compound, space group, system, measured, theory, remark, result
Cu2O, "Fd-3m, No. 227", electrons, -, r2SCAN + spin-orbit coupling, "The undoped crystal's own electrons and holes change the coefficient by 10 μV/K or more up to 10¹⁸ per cm³ at 900 K, and the second set's often at heavier doping and lower temperature too. Those values hang on the gap, and on giving electrons and holes the same relaxation time. r2SCAN usually makes a gap too narrow. HSE06 gives these bands a gap of 2.55 eV", thermopower at 300 K for a doping level of 1e+18 cm⁻³ -500 uV/K; thermopower at 300 K for a doping level of 1e+19 cm⁻³ -304 uV/K; thermopower at 300 K for a doping level of 1e+20 cm⁻³ -128 uV/K; thermopower at 300 K for a doping level of 1e+21 cm⁻³ -31 uV/K
RuGaMnO6, "P4_2nm, No. 102", -, -, HSE06 hybrid DFT, -, magnitude of the largest Mn magnetic moment within atomic spheres 2.59 Bohr magnetons; magnitude of the largest Ru magnetic moment within atomic spheres 1.61 Bohr magnetons; magnitude of the largest O magnetic moment within atomic spheres 0.15 Bohr magnetons
Ag2Se, "Pnma, No. 62", -, Ag2Se (P212121): Debye temperature 141 K (298 K), r2SCAN meta-GGA, -, Debye temperature ΘD from the average sound velocity 171.6 K
PdSi3As2, "P1, No. 1", -, -, r2SCAN meta-GGA, -, elastic tensor component C11 148 GPa; elastic tensor component C12 63.6 GPa; elastic tensor component C13 83.1 GPa; elastic tensor component C22 204 GPa; elastic tensor component C23 51.4 GPa; elastic tensor component C33 173 GPa
ordered Sr0.5Ca0.5MgZnGe2, "C222, No. 21", -2% uniaxial strain parallel to [001], -, r2SCAN meta-GGA, doubtful, density of states within about 0.2 eV of the Fermi energy 0.266 states/eV per atom
Ti2MgBi2PbO9, "P3c1, No. 158", "gap: HSE06, wavelength: 450, thickness: 500", -, r2SCAN with independent particles and HSE06's gap, -, spread of the absorption onset energy E_onset between polarisations 0.01 eV; absorption coefficient at 450 nm 0.00 per μm; maximum theoretical power conversion efficiency (PCE) of a solar absorber layer 500 nm thick 0.0 %; independent-particle electronic dielectric constant 5.65; V-number 19.6
Li2HfB2O6, "P-3, No. 147", -, -, r2SCAN+rVV10, -, E above hull 98 meV per atom; cohesive energy of the solid 6.45 eV atom⁻¹; theoretical density 4.44 g/cc; formation energy with SOC -2.849 eV atom⁻¹
PdLa2O4, "Cmce, No. 64", -, -, r2SCAN shifted to the HSE06 gap, -, refractive index for 589 nm light polarised parallel to the a-axis 2.20; refractive index nb at 589 nm 5.16; refractive index nc at 589 nm 5.22
Nb2TaGe6, "C222, No. 21", -, -, r2SCAN meta-GGA, -, electronic DOS at the Fermi energy 0.45 per eV per atom
Cs2NaInBi2, Ibam, start: r²SCAN, -, GW (G0W0 from r2SCAN), -, calculated Eg 0.9 eV
HgKICl2, "P2_1/m, No. 11", -, -, r2SCAN+rVV10, -, E above hull 58 meV per atom; cohesive energy of the solid 2.38 eV atom⁻¹; theoretical density 4.24 g/cc; formation energy with SOC -1.225 eV atom⁻¹
Rb2HfS4, Pbca, -, -, r2SCAN+rVV10, -, average Bader volume of Rb 27.1 Å³; average Bader volume of Hf 12.6 Å³; average Bader volume of S 31.1 Å³
RbNa2YI6, C2, -, -, r2SCAN+rVV10, -, ΔHf -1.5 eV atom⁻¹
Th2(CN2)N2, I4/mmm, -, -, r2SCAN meta-GGA, -, m*_DOS (electrons) 0.79 m₀; Nc at 300 K 1.8e+19 per cm³; energy difference between the first and second conduction bands 1.19 eV; effective hole mass 1.0 m₀; hole density-of-states effective mass 2.9 m₀; effective density of states at the valence band edge at 300 K 1.3e+20 per cm³
β-AlAgO2, -, holes, -, HSE06 + spin-orbit coupling, -, thermopower at 600 K for a doping level of 1e+18 cm⁻³ 793 uV/K; thermopower at 600 K for a doping level of 1e+19 cm⁻³ 595 uV/K; thermopower at 600 K for a doping level of 1e+20 cm⁻³ 398 uV/K; thermopower at 600 K for a doping level of 1e+21 cm⁻³ 210 uV/K
Pt8Y2B, "Amm2, No. 38", -, -, r2SCAN meta-GGA, -, R(450 nm) 57 %; R(550 nm) 61 %; R(633 nm) 65 %; R(650 nm) 65 %